K4AgMg3F12 (Im-3m); r²SCAN; electron DOS mass m_de: 7.5 m_e; N_c at 300 K: 5.2e+20 cm^-3; gap to the next-higher conduction band in the same spin channel: 4.83 eV; absolute energy difference between the majority- and minority-spin conduction band edges: 4.81 eV; hole eff. mass: 20 m_e; effective hole mass for density of states calculations: 11 m_e
orthorhombic Li5CrBr4Cl4 (Cmmm); r²SCAN+U; electron DOS mass m_de: 12 m_e; N_c at 300 K: 1e+21 cm^-3; gap to the next-higher conduction band in the same spin channel: 0.01 eV; hole eff. mass: 1.3 m_e; effective hole mass for density of states calculations: 3.5 m_e; effective density of states in the valence band at 300 K: 1.6e+20 cm^-3
rhombohedral thallium bismuth disulfide (R-3m); r²SCAN+rVV10; electron DOS mass m_de: 0.24 m_e; N_c at 300 K: 2.9e+18 cm^-3; ΔE to next CB: 1.35 eV; hole eff. mass: 0.25 m_e; effective hole mass for density of states calculations: 0.23 m_e; effective density of states in the valence band at 300 K: 2.8e+18 cm^-3
monoclinic C9H16N2O7S (P2_1); r²SCAN+rVV10; electron DOS mass m_de: 6.1 m_e; N_c at 300 K: 3.7e+20 cm^-3; ΔE to next CB: 0.00 eV; hole eff. mass: 7.0 m_e; effective hole mass for density of states calculations: 7.3 m_e; effective density of states in the valence band at 300 K: 4.9e+20 cm^-3
monoclinic CsY5S8 (C2/m); r²SCAN+rVV10; electron DOS mass m_de: 1.0 m_e; N_c at 300 K: 2.5e+19 cm^-3; ΔE to next CB: 0.35 eV; hole eff. mass: 1.7 m_e; effective hole mass for density of states calculations: 3.0 m_e; effective density of states in the valence band at 300 K: 1.3e+20 cm^-3
monoclinic C4H3NO3 (P2_1/c); r²SCAN+rVV10; electron DOS mass m_de: 3.7 m_e; N_c at 300 K: 1.8e+20 cm^-3; ΔE to next CB: 0.00 eV; hole eff. mass: 3.6 m_e; effective hole mass for density of states calculations: 3.8 m_e; effective density of states in the valence band at 300 K: 1.8e+20 cm^-3
trigonal KYMgCl6 (P-31c); r²SCAN+rVV10; electron DOS mass m_de: 7.1 m_e; N_c at 300 K: 4.8e+20 cm^-3; ΔE to next CB: 0.00 eV; hole eff. mass: 7.4 m_e; effective hole mass for density of states calculations: 13 m_e; effective density of states in the valence band at 300 K: 1.2e+21 cm^-3
Ba4InSbO8 (Cmmm); r²SCAN; electron DOS mass m_de: 0.42 m_e; N_c at 300 K: 6.8e+18 cm^-3; ΔE to next CB: 1.11 eV; hole eff. mass: 2.7 m_e; effective hole mass for density of states calculations: 6.3 m_e; effective density of states in the valence band at 300 K: 4e+20 cm^-3
triclinic Ca2PbAlF9 (P-1); r²SCAN+rVV10; electron DOS mass m_de: 3.8 m_e; N_c at 300 K: 1.8e+20 cm^-3; ΔE to next CB: 0.04 eV; hole eff. mass: 5.5 m_e; effective hole mass for density of states calculations: 9.1 m_e; effective density of states in the valence band at 300 K: 6.9e+20 cm^-3
Pb2Mg(BO3)2 (C2/m); r²SCAN; electron DOS mass m_de: 0.52 m_e; N_c at 300 K: 9.5e+18 cm^-3; ΔE to next CB: 1.35 eV; hole eff. mass: 0.97 m_e; effective hole mass for density of states calculations: 1.8 m_e; effective density of states in the valence band at 300 K: 6e+19 cm^-3
Rb4BeO3 (P-1); r²SCAN; electron DOS mass m_de: 0.46 m_e; N_c at 300 K: 7.8e+18 cm^-3; ΔE to next CB: 1.85 eV; hole eff. mass: 9.7 m_e; effective hole mass for density of states calculations: 9.1 m_e; effective density of states in the valence band at 300 K: 6.9e+20 cm^-3
Hg3PI3 (Pm); r²SCAN+rVV10; electron DOS mass m_de: 0.17 m_e; N_c at 300 K: 1.7e+18 cm^-3; ΔE to next CB: 0.80 eV; hole eff. mass: 1.4 m_e; effective hole mass for density of states calculations: 2.2 m_e; effective density of states in the valence band at 300 K: 8e+19 cm^-3
tetragonal Rb2MoOBr5 (I4mm); r²SCAN+U+rVV10; electron DOS mass m_de: 5.3 m_e; N_c at 300 K: 3e+20 cm^-3; gap to the next-higher conduction band in the same spin channel: 0.00 eV; hole eff. mass: 1.3 m_e; effective hole mass for density of states calculations: 3.4 m_e; effective density of states in the valence band at 300 K: 1.6e+20 cm^-3
Ag3Sc(AsO4)2 (C2/m); r²SCAN; electron DOS mass m_de: 0.39 m_e; N_c at 300 K: 6.2e+18 cm^-3; ΔE to next CB: 2.42 eV; hole eff. mass: 6.0 m_e; effective hole mass for density of states calculations: 9.9 m_e; effective density of states in the valence band at 300 K: 7.8e+20 cm^-3
monoclinic CaZnF4 (P2_1/c); r²SCAN; electron DOS mass m_de: 0.56 m_e; N_c at 300 K: 1e+19 cm^-3; ΔE to next CB: 2.88 eV; hole eff. mass: 6.0 m_e; effective hole mass for density of states calculations: 8.6 m_e; effective density of states in the valence band at 300 K: 6.3e+20 cm^-3
rhombohedral NaPb2GaBr6 (R3); r²SCAN+rVV10; electron DOS mass m_de: 3.4 m_e; N_c at 300 K: 1.6e+20 cm^-3; ΔE to next CB: 0.00 eV; hole eff. mass: 2.1 m_e; effective hole mass for density of states calculations: 2.0 m_e; effective density of states in the valence band at 300 K: 7e+19 cm^-3
vacancy-ordered double perovskite rubidium hexabromoplatinate(IV) (Fm-3m); r²SCAN+rVV10; electron DOS mass m_de: 0.98 m_e; N_c at 300 K: 2.4e+19 cm^-3; ΔE to next CB: 1.08 eV; hole eff. mass: 1.4 m_e; effective hole mass for density of states calculations: 5.7 m_e; effective density of states in the valence band at 300 K: 3.4e+20 cm^-3
orthorhombic LiMoSiO4 (Cmcm); r²SCAN+U; electron DOS mass m_de: 1.5 m_e; N_c at 300 K: 4.8e+19 cm^-3; gap to the next-higher conduction band in the same spin channel: 0.00 eV; hole eff. mass: 3.7 m_e; effective hole mass for density of states calculations: 3.7 m_e; effective density of states in the valence band at 300 K: 1.8e+20 cm^-3
half-Heusler ErNiSb (F-43m); r²SCAN; electron DOS mass m_de: 2.7 m_e; N_c at 300 K: 1.1e+20 cm^-3; ΔE to next CB: 2.09 eV; hole eff. mass: 0.32 m_e; effective hole mass for density of states calculations: 0.97 m_e; effective density of states in the valence band at 300 K: 2.4e+19 cm^-3
tetragonal K4MgH6 (P4/mnc); r²SCAN; electron DOS mass m_de: 0.52 m_e; N_c at 300 K: 9.5e+18 cm^-3; ΔE to next CB: 1.69 eV; hole eff. mass: 3.8 m_e; effective hole mass for density of states calculations: 6.5 m_e; effective density of states in the valence band at 300 K: 4.2e+20 cm^-3
Ni2Fe3P6TeO24 (R3); r²SCAN+U; electron DOS mass m_de: 1.2 m_e; N_c at 300 K: 3.4e+19 cm^-3; gap to the next-higher conduction band in the same spin channel: 1.52 eV; absolute energy difference between the majority- and minority-spin conduction band edges: 1.61 eV; hole eff. mass: 8.8 m_e; effective hole mass for density of states calculations: 6.1 m_e
monoclinic K2SmTmTe4 (P2/m); r²SCAN+rVV10; electron DOS mass m_de: 0.99 m_e; N_c at 300 K: 2.5e+19 cm^-3; ΔE to next CB: 0.03 eV; hole eff. mass: 0.51 m_e; effective hole mass for density of states calculations: 1.0 m_e; effective density of states in the valence band at 300 K: 2.5e+19 cm^-3
monoclinic Ba2OAtF (C2/m); r²SCAN+rVV10; electron DOS mass m_de: 0.37 m_e; N_c at 300 K: 5.6e+18 cm^-3; ΔE to next CB: 1.05 eV; hole eff. mass: 6.5 m_e; effective hole mass for density of states calculations: 13 m_e; effective density of states in the valence band at 300 K: 1.2e+21 cm^-3
cubic K4LaNp3O12 (Im-3m); r²SCAN; electron DOS mass m_de: 1.7 m_e; N_c at 300 K: 5.7e+19 cm^-3; gap to the next-higher conduction band in the same spin channel: 0.01 eV; absolute energy difference between the majority- and minority-spin conduction band edges: 0.23 eV; hole eff. mass: 10 m_e; effective hole mass for density of states calculations: 7.0 m_e
C2H5Cd2N5O8S2 (P-1); r²SCAN+rVV10; electron DOS mass m_de: 0.66 m_e; N_c at 300 K: 1.3e+19 cm^-3; ΔE to next CB: 1.39 eV; hole eff. mass: 4.2 m_e; effective hole mass for density of states calculations: 5.6 m_e; effective density of states in the valence band at 300 K: 3.3e+20 cm^-3
monoclinic KScGe2O6 (C2/c); r²SCAN; electron DOS mass m_de: 0.56 m_e; N_c at 300 K: 1.1e+19 cm^-3; ΔE to next CB: 1.12 eV; hole eff. mass: 5.2 m_e; effective hole mass for density of states calculations: 5.0 m_e; effective density of states in the valence band at 300 K: 2.8e+20 cm^-3
Péligot's salt (KCrO3Cl); r²SCAN; electron DOS mass m_de: 11 m_e; N_c at 300 K: 9.1e+20 cm^-3; ΔE to next CB: 0.00 eV; hole eff. mass: 9.8 m_e; effective hole mass for density of states calculations: 16 m_e; effective density of states in the valence band at 300 K: 1.6e+21 cm^-3
hexagonal Rb2ThSi3O9 (P6_3/m); r²SCAN; electron DOS mass m_de: 0.47 m_e; N_c at 300 K: 8.2e+18 cm^-3; ΔE to next CB: 0.92 eV; hole eff. mass: 3.9 m_e; effective hole mass for density of states calculations: 8.1 m_e; effective density of states in the valence band at 300 K: 5.8e+20 cm^-3
orthorhombic Mg2MnN3 (Cmc2_1); r²SCAN; electron DOS mass m_de: 2.8 m_e; N_c at 300 K: 1.2e+20 cm^-3; gap to the next-higher conduction band in the same spin channel: 0.09 eV; hole eff. mass: 3.2 m_e; effective hole mass for density of states calculations: 3.9 m_e; effective density of states in the valence band at 300 K: 1.9e+20 cm^-3
trigonal LaY(PO4)2 (P-3m1); r²SCAN; electron DOS mass m_de: 4.8 m_e; N_c at 300 K: 2.6e+20 cm^-3; ΔE to next CB: 0.06 eV; hole eff. mass: 2.7 m_e; effective hole mass for density of states calculations: 3.9 m_e; effective density of states in the valence band at 300 K: 1.9e+20 cm^-3
monoclinic Na3Sc2MoO6 (C2/m); r²SCAN+U; electron DOS mass m_de: 5.4 m_e; N_c at 300 K: 3.1e+20 cm^-3; gap to the next-higher conduction band in the same spin channel: 0.29 eV; hole eff. mass: 5.2 m_e; effective hole mass for density of states calculations: 13 m_e; effective density of states in the valence band at 300 K: 1.2e+21 cm^-3
monoclinic Ba2NbN3 (C2/c); r²SCAN; electron DOS mass m_de: 1.4 m_e; N_c at 300 K: 4.1e+19 cm^-3; ΔE to next CB: 0.18 eV; hole eff. mass: 3.1 m_e; effective hole mass for density of states calculations: 3.1 m_e; effective density of states in the valence band at 300 K: 1.4e+20 cm^-3